Simulation summary

At the r²SCAN+rVV10 level, Mn4In4Se5S5 (space group No. 8) shows a volume of 24 Å³ per atom.
According to r²SCAN, YCoIn5 (space group No. 123) has a permittivity at 633 nm (ε1) of 7.5 and a permittivity at 633 nm (ε2) of 38.
According to r²SCAN+U, Rb3MoF6 (space group No. 14) has an electron density of states mass of 0.33 m_e, an effective density of conduction states at 300 K of 4.7e+18 per cm³, a distance to the next conduction band of its spin of 1.14 eV, a distance to the conduction bottom of the other spin of 0.17 eV, a hole density of states mass of 29 m_e and an effective density of valence states at 300 K of 4e+21 per cm³.
According to r²SCAN+rVV10, C10H18O6Zn (space group P21/c) has a formation energy of -0.5 eV per atom.
At the r²SCAN level, a (101)-oriented surface of Ba2NbO4 (space group No. 139) (outermost layer O, subsurface Ba) shows a work function of 1.5 eV.
At the r²SCAN level, the C–C complex (C_N–C_N) in w-aluminium nitride shows a transition level above valence band (+2/0) of 0.80 eV, a transition level above valence band (0/-1) of 1.22 eV and a transition level above valence band (-1/-2) of 2.30 eV.
According to r²SCAN, Ir2TiSi (space group No. 63) has a log moment slope with log volume of -2.91 and a hydrostatic bulk modulus of 243 GPa.
At the r²SCAN+rVV10 level, C14H15BrO (space group No. 4) shows a volume of 9 Å³ per atom.
At the r²SCAN+rVV10 level, Bi3SbTe6 (space group R-3m) shows a bulk modulus of 30 GPa.
According to BEEF-vdW, ZrTi5S8 (space group No. 65) ([001] axis strained uniaxially by -3%) has a calculated band gap of 0.0 eV.
According to PET-MAD-S 1.6+D3(BJ) (machine-learned potential), Mg2PbSiSb4 (space group No. 82) (+0.8% (001) biaxial strain) has a lowest optical phonon at the zone centre (negative if imaginary) of 42.39 cm⁻¹.
At the r²SCAN+U+rVV10 level, Cs3TlMn2Br8 (space group P-3m1) shows a mean electron effective mass of 2.80 electron masses.
According to GGA-PBEsol, Mg2LaAs2 (space group No. 164) has a density of states within about 0.2 eV of the Fermi level of 0.375 states/eV per atom, a shear modulus (Hill average) of 38.86 GPa, a Young's modulus (Hill average) of 97.54 GPa, an elastic constant C11 of 112.3 GPa, an elastic constant C12 of 42.40 GPa and an elastic constant C13 of 45.42 GPa.
At the LDA level, alpha-As2Te3 (space group C2/m) (+2% biaxial strain in the (001) plane) shows a lowest optical phonon at the zone centre (negative if imaginary) of 47.21 cm⁻¹.
At the r²SCAN level, Ti5CoAs2 (space group I4/mcm) shows a calculated band gap of 0.0 eV.
At the r²SCAN+rVV10 level, InGa3Se4 (space group No. 186) (at T = 600 K) shows a frequency below which heat is carried (50%) of 52 cm-1 and a frequency below which heat is carried (90%) of 94 cm-1.